Simulation summary

According to HSE06+D3, SiTe (silicon monotelluride) (No. 160) has a magnetic moment of 0.00 μB/atom. According to r2SCAN, BaAuInSn2 (No. 44) has a unscreened plasma energy of free electrons of 4.17 eV, a least unscreened plasma energy over polarisations of 3.39 eV, a lowest plasmon of 10.92 eV, a sunlight absorbed by an opaque piece of 40 %, a daylight through a 10 nm film of 20 % and a width of hyperbolic range of 0.00 eV. According to r2SCAN, ZrNbO4F (No. 17) has an elastic constant (C11) of 271 GPa, an elastic constant (C12) of 61.7 GPa, an elastic constant (C13) of 60.1 GPa, an elastic constant (C22) of 378 GPa, an elastic constant (C23) of 132 GPa and an elastic constant (C33) of 251 GPa. At the r2SCAN level, Ba3Ir3In (No. 63) shows a mean interband ε2 from 800 to 2500 nm of 24. According to PBEsol, Ga2BiSbO8 (No. 71) (in the Al2BiSbO8 lattice) has a lowest optical phonon at the zone centre (negative if imaginary) of 44.90 cm⁻¹. At the r2SCAN level, TiTa2NbC4 (P2/m) shows a reflectance (450 nm) of 31 %, a reflectance (550 nm) of 35 %, a reflectance (633 nm) of 45 % and a reflectance (650 nm) of 47 %. According to r2SCAN, AgCuVO4 (Pnma) has a rms displacement at 298 K (Ag, a) of 0.132 Å, a rms displacement at 298 K (Ag, b) of 0.112 Å, a rms displacement at 298 K (Ag, c) of 0.099 Å, a rms displacement at 298 K (Cu, a) of 0.096 Å, a rms displacement at 298 K (Cu, b) of 0.103 Å and a rms displacement at 298 K (Cu, c) of 0.105 Å. At the optB86b-vdW level, B1 cadmium monoxide (+0.8% (001) biaxial strain) shows a density of states within about 0.2 eV of the Fermi level of 0.232 states/eV per atom, a mean Fermi velocity of 2.171 10⁵ m/s, an energy relative to the unstrained cell of 0.897 meV/atom and a mean in-plane stress, positive in tension of 1.554 GPa. According to r2SCAN, Ba7Ru4O15Cl2 (R-3m) has a spin polarisation of current of 100 %. According to HSE06+D3(BJ), NbSnS4 (No. 59) has a calculated band gap of 0.00 eV. According to PET-OMAD-S (machine-learned potential), SrCaMgBiSb (No. 36) has a lowest optical phonon at the zone centre (negative if imaginary) of 44.46 cm⁻¹, a mean lattice thermal conductivity at 300 K of 1.366 W/(m K) and a mean lattice thermal conductivity at 300 K with a single isotope of each element of 1.381 W/(m K). According to r2SCAN, Mn2RhPt (No. 139) has a states at the Fermi level of 1.01 per eV per atom. At the r2SCAN level, CaFe6Ge6 (No. 71) shows a resistivity times mean free path along worst axis of 48.8 ×10⁻¹⁶ Ω m². At the PET-MAD-S 1.6 (machine-learned potential) level, Rh2PdGa (I4/mmm) shows a lowest optical phonon at the zone centre (negative if imaginary) of 140.3 cm⁻¹. According to anisotropic Eliashberg theory in r2SCAN, rock-salt yttrium monosulphide has a superconducting temperature by anisotropic Eliashberg theory in r2SCAN, with any correction for spin-orbit coupling of 4.9 K. At the r2SCAN+rVV10 level, amorphous Si0.53Na0.26Zr0.12Ti0.09Ox (remark: a learned potential made the glass; this method failed its lab check; its conductivities tend to be low) shows a Allen-Feldman thermal conductivity (100 K) of 0.396 W/(m K), a Allen-Feldman thermal conductivity (150 K) of 0.528 W/(m K), a Allen-Feldman thermal conductivity (200 K) of 0.616 W/(m K), a Allen-Feldman thermal conductivity (250 K) of 0.678 W/(m K), a Allen-Feldman thermal conductivity (400 K) of 0.788 W/(m K) and a Allen-Feldman thermal conductivity (500 K) of 0.828 W/(m K). According to r2SCAN+rVV10 with HSE06 band edges, a V2AlC (0001) contact on BAs (110) (remark: this method failed a lab check: a barrier's change between two metals on one substrate) has an electron barrier of 1.16 eV and a hole barrier of 0.59 eV. At the r2SCAN+rVV10 level, In4GaBr5 (No. 87) shows an electrons per atom (filled shells, Br 4p) of 5.3 and a band centre from the valence band top (filled shells, Br 4p) of -3.16 eV. According to r2SCAN+rVV10, PbTe (Pm-3m) has a plasma frequency of 4.43 eV, a rms Fermi velocity of 6.20 ×10⁵ m/s and a resistivity times mean free path of 17.3 ×10⁻¹⁶ Ω m². According to r2SCANh, Zr2N2Po (No. 137) has a calculated band gap of 1.00 eV. At the r2SCAN level, NaLiSiF6 (No. 149) shows an isochoric specific heat at 298 K of 0.988 J/(g K). According to r2SCAN, Nb3CrRu2 (Cmmm) has a unscreened plasma energy of free electrons of 3.96 eV, a least unscreened plasma energy over polarisations of 3.72 eV, a lowest plasmon of 10.72 eV, a sunlight absorbed by an opaque piece of 38 %, a daylight through a 10 nm film of 11 % and a width of hyperbolic range of 0.00 eV. At the r2SCAN with HSE06 band edges level, P on the S site in zinc-blende ZnS (Δμ at the growth limit of lowest defect ΔH_f) shows a formation energy with Fermi level at valence band top (charge +3) of 1.52 eV, a formation energy with Fermi level at valence band top (charge +2) of 1.04 eV, a formation energy with Fermi level at valence band top (charge +1) of 1.12 eV, a formation energy with Fermi level at valence band top (charge 0) of 1.31 eV and a formation energy with Fermi level at valence band top (charge -1) of 2.33 eV. At the N12 level, ZrPtNi4 (No. 216) (under an applied pressure of 7.5 GPa) shows a volume of 12.2 Å³/atom. At the r2SCAN level, FePd6Te (No. 123) shows a calculated band gap with spin-orbit coupling of 0.00 eV. At the r2SCAN+rVV10 level, C8H5Mn2NO8 (No. 2) shows a Neel temperature of 9.9 K, a mean field temperature of 35 K and a Curie Weiss temperature of -40 K. At the r2SCAN+rVV10 with HSE06 band edges level, Nb on the W site in I-copper tungsten sulfide (Δμ at the growth limit of lowest defect ΔH_f) shows a formation energy with Fermi level at valence band top (charge +1) of 1.46 eV, a formation energy with Fermi level at valence band top (charge 0) of 0.73 eV and a formation energy with Fermi level at valence band top (charge -1) of 1.52 eV. According to r2SCAN, LaCu4Au (No. 216) has an absorption of a small sphere in water (400 to 700 nm) of 14 μm²/μm³ and an absorption of a small sphere in water (700 to 1350 nm) of 9.4 μm²/μm³. According to r2SCAN + spin-orbit coupling, Zn4O3S (No. 121) has a undoped carriers of each sign (900 K) of 2.2e+16 per cm³. According to r2SCAN+SOC, BaPdAu2 (R-3m) has a density of states within about 0.2 eV of the Fermi level of 0.504 states/eV per atom and a mean Fermi velocity of 5.898 10⁵ m/s. At the HSE06 level, CdSiP2 (cadmium silicon diphosphide) (No. 122) (+1.5% biaxial strain parallel to (001), zero out-of-plane strain) shows a calculated smallest direct gap of 2.003 eV, a hole mass (harmonic mean over directions) of 0.290 m_e, an energy relative to the unstrained cell of 5.405 meV/atom and a mean in-plane stress, positive in tension of 2.629 GPa. Experimentally, unstrained CdSiP2 (I-42d) has a smallest direct gap of 2.71 eV (300 K, reflectance spectra). Experimentally, unstrained CdSiP2 (chalcopyrite, I-42d) has a hole mass of 0.7 m_e. At the r2SCAN level, BaRhCu2 (No. 160) shows a volume of 21.8 Å³/atom.